## magnesium metasilicate ilmenite
derived from diffusion Monte Carlo on cohesion (with LDA's fixed nodes) and from the RPA on formation and cohesion (on r2SCAN's orbitals) results
shortfall of the RPA's cohesive energy: 0.26 eV per atom

## CaCrP4O12 in C2/c
r2SCAN+U results
bulk over shear modulus: 1.91
longitudinal sound speed: 5.09 km/s
transverse sound speed: 2.82 km/s
mean sound speed: 3.14 km/s
Debye temperature: 396 K
minimum lattice thermal conductivity: 1.1 W/(m K)

## tetragonal Bi2NdO4Br in #123, F_O
r2SCAN with HSE06 band edges results
remark: 4f levels left out
transition level above valence band (+1/0): 2.13 eV
transition level below conduction band (+1/0): 0.01 eV

## orthorhombic Sr4N2Se in #63, at 300 K
r²SCAN results
frequency below which heat is carried in 100 nm grains (50%): 68 cm-1
frequency below which heat is carried in 100 nm grains (90%): 229 cm-1

## cubic IrCr4Mo in #216
r²SCAN results
nearest neighbours (Cr–Cr): 2.34 Å
nearest neighbours (Mo–Cr): 2.77 Å
nearest neighbours (Cr–Ir): 2.78 Å

## AuPO4 in C2/c, (11-1) surface, ending in O (out of PO2) over PO (out of PO2) and O
r²SCAN results
empty surface states below conduction bottom: 0.14 eV
tensile surface stress averaged over directions: -0.6 N/m

## tetragonal KCsTe in #129
r2SCAN+rVV10 shifted to the HSE06 gap results
refractive index at 589 nm (across c): 2.08
refractive index at 589 nm (along c): 2.14

## trigonal ordered Ba0.5Sr0.5ZnSn in #164
r²SCAN results
density of states within about 0.2 eV of the Fermi level: 0.196 states/eV per atom

## triclinic VMgSiO5 in #1
r2SCAN+U results
elastic constant (C45): 5.8 GPa
elastic constant (C46): -0.8 GPa
elastic constant (C56): 22.2 GPa

## trigonal manganese ditelluride in #164
BEEF-vdW results
density of states within about 0.2 eV of the Fermi level: 0.442 states/eV per atom
mean Fermi velocity: 5.281 10⁵ m/s
spin polarisation near the Fermi level: 61.18 %
shear modulus (Hill average): 11.58 GPa
Young's modulus (Hill average): 30.40 GPa
elastic constant C11: 59.23 GPa

## monoclinic ThTl2I4Br2 in #12
r2SCAN+rVV10 results
electrons per atom (filled shells, I 5p): 5.2
band centre from the valence band top (filled shells, I 5p): -1.17 eV
electrons per atom (filled shells, Br 4p): 5.3
band centre from the valence band top (filled shells, Br 4p): -1.72 eV

## triclinic strontium metasilicate in #2, O_i
HSE06 results
transition level above valence band (+1/0): 0.70 eV
transition level below conduction band (+1/0): 5.49 eV
transition level above valence band (0/-1): 2.95 eV
transition level below conduction band (0/-1): 3.24 eV
transition level above valence band (-1/-2): 3.10 eV
transition level below conduction band (-1/-2): 3.09 eV

## NdNi2Al3 in P6/mmm
r²SCAN results
states at the Fermi level per eV per atom of its element (Nd 5d): 0.64
states at the Fermi level per eV per atom of its element (Ni 3d): 0.63
states at the Fermi level per eV per atom of its element (Al 3p): 0.40

## tetragonal Tc3Nb2Ta in #123
r²SCAN results
states at the Fermi level per eV per atom of its element (Ta 5d): 0.16
states at the Fermi level per eV per atom of its element (Nb 4d): 0.21
states at the Fermi level per eV per atom of its element (Tc 4d): 0.21

## tetragonal SnIrRhSc in #119
r²SCAN results
bulk modulus: 187 GPa

## tetragonal In2GeTe in #122, at 600 K
r2SCAN+rVV10 results
frequency below which heat is carried (50%): 28 cm-1
frequency below which heat is carried (90%): 75 cm-1

## orthorhombic yttrium oxytungstate in #19, F_O, site 4a at 0.08 0.84 0.03
r2SCAN with HSE06 band edges results
emission width at 300 K (hole capture at charge 0): 0.69 eV

## tetragonal BeCdZnMgSe4 in #82
PBEsol results
elastic Debye temperature: 264.5 K

## SC16 gallium arsenide
r²SCAN results
nearest neighbours (Ga–As): 2.41 Å

## tetragonal HgCu2O4 in #88, F_O
r2SCAN with HSE06 band edges results
remark: further charges may be stable
transition level above valence band (+1/0): 1.19 eV

## tetragonal HfCrBaO6 in #113
r²SCAN results
magnetic moment: 0.00 μB/atom

## melt-quenched amorphous Ge28Sb19Te26Se27 (at.%)
r2SCAN+rVV10 results
remark: a learned potential made the glass
density: 5.33 g/cm³

## tetragonal GaTa4Ge in #97
r²SCAN results
lattice constant a: 6.250 Å
lattice constant c: 5.141 Å
density: 14.33 g/cm³
mean distance to the nearest neighbour: 2.644 Å
mean distance from Ga to its 10 nearest neighbours: 2.659 Å

## orthorhombic CrSr2O4Cl in #57
r2SCAN+U results
site moments (Cr): 0.77 μB